| compound | space group | functional | result |
|---|---|---|---|
| tetragonal CoIrIn<sub>4</sub> intermetallic | I422 | mBEEF | unit cell volume 240.2 Å³; number of atoms in the cell 12 |
| CsCl-type OsTi | - | GGA-PBE | unit cell volume 29.62 Å³; number of atoms in the cell 2 |
| orthorhombic copper germanium sulfide | Imm2 | PET-OMAD-S (machine-learned potential) | unit cell volume (Z = 2) 215.1 Å³ |
| orthorhombic CaSn intermetallic | Cmcm | GGA-PBEsol | volume of the unit cell 234.9 Å³; number of atoms in the cell 8; volume per atom 29.36 Å³ |
| orthorhombic Ca<sub>5</sub>Pd intermetallic | Pnma | r²SCAN | unit-cell volume 854.9 Å³; number of formula units Z 4 |
| rhombohedral Al<sub>5</sub>PSb<sub>4</sub> | R3m | HSE06 | volume of the conventional unit cell (hexagonal axes) 823.8 Å³; number of atoms in the cell 30 |
| BaPtS | P63/mmc | r²SCAN | volume of the conventional unit cell 142.2 Å³; number of atoms in the cell 6 |
| cubic TaIrCo<sub>4</sub> intermetallic | F-43m | GGA-PBEsol | volume of the unit cell 285.5 Å³; number of atoms in the cell 24; volume per atom 11.90 Å³ |
| monoclinic barium platinate | C2/m | r²SCAN | volume of the unit cell 308.0 Å³; number of atoms in the cell 20; volume per atom 15.40 Å³ |
| rhombohedral GeSi<sub>2</sub>Sn<sub>2</sub> | R-3m | PET-MAD-S 1.6 (machine-learned potential) | conventional cell volume (hexagonal axes) 785.4 Å³; number of formula units Z 6 |
| cubic lithium oxide | Pn-3m | r²SCAN | unit cell volume (6 atoms) 70.86 Å³ |
| cubic Ge<sub>32</sub>IrSi<sub>31</sub> | P-43m | r²SCAN | cell volume 1364 Å³; number of formula units Z 1 |
| orthorhombic As<sub>5</sub>Ga<sub>3</sub>In<sub>3</sub>P | Pmm2 | GGA-PBEsol | cell volume V 298.4 Å³; number of formula units Z 1 |
| monoclinic Bi<sub>15</sub>CuMoO<sub>56</sub>Ti<sub>15</sub> | C2 | r²SCAN | unit cell volume (Z = 2) 2267 Å³; volume per atom 12.88 Å³ |
| InGaSTe | P-3m1 | HSE06+D3(BJ) | conventional cell volume (8 atoms) 213.3 Å³ |
| trigonal Zr<sub>2</sub>HfO<sub>6</sub> (zirconium hafnium oxide) | P-3m1 | GGA-PBE | unit cell volume (Z = 1) 99.80 Å³ |
| tetragonal CNTaTi | P4/mmm | GGA-PBEsol | volume of the conventional unit cell (4 atoms) 40.90 Å³; volume per atom 10.23 Å³ |
| trigonal As<sub>2</sub>Ge<sub>2</sub>Te<sub>5</sub> | P-3m1 | vdW-DF2 | unit cell volume (Z = 1) 290.5 Å³ |
| ZrTi3Si3Ge | Pm | LDA | cell volume 122.0 Å³; number of formula units Z 1 |
| RbFeSe2 | C2/c | MACE-MPA-0 (machine-learned potential) | volume of the unit cell (16 atoms) 460.5 Å³ |
| tetragonal GeN<sub>2</sub>Sn | I-42d | GGA-PBEsol | volume of the unit cell 226.8 Å³; number of atoms in the cell 16; volume per atom 14.17 Å³ |
| cubic ScCoSb (scandium cobalt antimonide) | F-43m | r²SCAN | cell volume (12 atoms) 226.9 Å³ |
| rhombohedral CuAl<sub>3</sub> intermetallic | R-3m | PET-OMat-S (machine-learned potential) | volume of the unit cell (hexagonal axes, 12 atoms) 180.5 Å³ |
| rhombohedral Cs<sub>2</sub>AuH (cesium gold hydride) | R-3m | HSE06 | unit cell volume (hexagonal axes, 12 atoms) 500.6 Å³ |